Calculated properties

RuCo2Ni2Al5 (P4mm); HSE12s (remark: another spin order may be lower); net moment per formula unit 2.67 μB
Fe2N (P-1); r²SCAN; net moment per formula unit 3.14 μB
CaFeBN (P4/nmm, No. 129); r²SCAN; net moment per formula unit 1.98 μB
Zr4OsIr2Cl2 (P-4m2, No. 115); GGA-PBE; net moment per formula unit 0.00 μB
LiAsTe2 (Fd-3m, No. 227); r²SCAN; net moment per formula unit 0.00 μB
Ti3Nb2Sb (Ama2, No. 40); r²SCAN (remark: the magnetic order is undecided); net moment per formula unit 1.54 μB
NaZn2AlO4 (Pmn2_1, No. 31); r²SCAN; net moment per formula unit 0.00 μB
YFe3Co2 (P6/mmm, No. 191); r2SCAN+rVV10; net moment per formula unit 10.8 μB
KCuTe (P4/nmm); r2SCAN+rVV10; net moment per formula unit 0.00 μB
Fe8Ga2AlZn (P-1, No. 2); r²SCAN (remark: another spin order may be lower); net moment per formula unit 19.39 μB
FeNi4 (I4/m, No. 87); TM; net moment per formula unit 5.33 μB
LaCd2 (P6/mmm, No. 191); r²SCAN (remark: the magnetic order is undecided); net moment per formula unit 0.00 μB
Sr3CaFe4O12 (Amm2); r²SCAN; net moment per formula unit 15.37 μB
ScTa3C4 (Pm-3m); r²SCAN; net moment per formula unit 0.00 μB
pyrochlore KTaO3; r²SCAN; net moment per formula unit 0.00 μB
La2BiBr2 (R-3m, No. 166); vdW-DF3-opt2; net moment per formula unit 0.00 μB
CrPt2In (P4/mmm); WC; net moment per formula unit 0.00 μB
Be16Si16As31P (C2, No. 5); r2SCANh; net moment per formula unit 0.00 μB
ScNbN2 (R-3m, No. 166); r²SCAN; net moment per formula unit 0.00 μB
BaLaAgS3 (Cmcm, No. 63); r²SCAN; net moment per formula unit 0.00 μB
Y15FeO16(O2)8 (Cm, No. 8); PBE0 (remark: the magnetic order is undecided); net moment per formula unit 5.00 μB
CeHgSbO (P4/nmm, No. 129); r²SCAN; net moment per formula unit 1.0 μB
La2Mn2Si2N (P4_2/nmc, No. 137); r²SCAN; net moment per formula unit 0.00 μB
GeSb4Se4 (P-3m1); r2SCAN+D4; net moment per formula unit 0.00 μB
RbMn4As3 (R3m); r2SCAN+rVV10; net moment per formula unit 0.01 μB
Ir3Co2 (I4/mmm, No. 139); PBEsol+SOC (remark: another spin order may be lower); net moment per formula unit 2.34 μB
Pd4NiCu3 (P4/mmm, No. 123); GGA-PBEsol (remark: other calculations of this phase find no net moment); net moment per formula unit 1.44 μB
Cu2PuCl8 (P-1, No. 2); r2SCAN+U+rVV10; net moment per formula unit 2.00 μB
MgIn2Te4 (I-4); r2SCAN+rVV10; net moment per formula unit 0.00 μB
NaNi2VS4 (P-42m, No. 111); r²SCAN (remark: the magnetic order is undecided); net moment per formula unit 0.00 μB
Cs2V2Br5F (Amm2, No. 38); r2SCAN+U; net moment per formula unit 0.00 μB
Cs2NaLuH6 (Fm-3m, No. 225); GGA-PBE; net moment per formula unit 0.00 μB